crystal  symmetry  case  functional  remark  result
Ca2Ni3N2  Cmce  -  r2SCAN meta-GGA  -  nearest neighbours (Ni–N) 1.78 Å; nearest neighbours (Ca–N) 2.44 Å
rhombohedral Ag₆TaF₁₂  #148  -  r2SCAN meta-GGA  -  net spin moment (with spin-orbit coupling) 0.96 μB per formula unit
rhombohedral SrMnF₆  #148  (0001) surface, top layer a half layer of Sr, then 3 F  r2SCAN+U  -  moment within spheres of topmost atoms (Mn) 2.41 μB
tetragonal Mg₂Pt₂ZnIn  #115  at 2 GPa  r2SCAN meta-GGA  -  density of states within about 0.2 eV of the Fermi level 0.392 states/eV per atom
4H-SiC  -  Cr(C) center, site 2a at 0 0 0.19  DD-RSH-CAM  further charges may be stable  emission width at 300 K (hole capture at charge 0) 0.39 eV
La7Ag  Fm-3m  -  r2SCAN meta-GGA  -  plasma frequency 3.00 eV; rms Fermi velocity 3.00 ×10⁵ m/s; resistivity times mean free path 18.0 ×10⁻¹⁶ Ω m²
cubic NaBa₄Sb₃O₁₂  #229  Na(Sb) center, in the growth that favours it most  r2SCAN with HSE06 band edges  -  formation energy with Fermi level at valence band top (charge -1) 6.16 eV; formation energy with Fermi level at valence band top (charge -2) 7.58 eV; formation energy with Fermi level at valence band top (charge -3) 10.04 eV; formation energy with Fermi level at valence band top (charge -4) 12.89 eV
tetragonal BaAgSeF  #129  -  r2SCAN meta-GGA  -  mean linear thermal expansion at 300 K 21.0 ppm/K; mean Gruneisen parameter at 300 K 1.84; thermal pressure at 300 K 3.2 MPa/K; zero point swelling 0.54 % of volume; volume at 300 K 22.95 Å³/atom; density at 300 K 6.21 g/cm³
tetragonal Hg₂ZnSTe₂  #119  -  Stillinger-Weber (force field)  without LO-TO splitting  highest zone-center phonon 332 cm⁻¹
RbKAuSb  P21/m  -  BEEF-vdW  -  lowest optical phonon at the zone centre (negative if imaginary) 31.75 cm⁻¹
rhombohedral Sn₂BiSbS₅  #160  -  r2SCAN+rVV10  -  formation energy -0.41 eV per atom
In4SbAs3  P-43m  -  r2SCAN+rVV10  -  electrons per atom (filled shells, In 5s) 1.1; band centre from the Fermi level (filled shells, In 5s) -5.89 eV; electrons per atom (filled shells, In 5p) 1.7; electrons per atom (filled shells, Sb 5s) 1.4; band centre from the Fermi level (filled shells, Sb 5s) -9.16 eV; electrons per atom (filled shells, Sb 5p) 3.6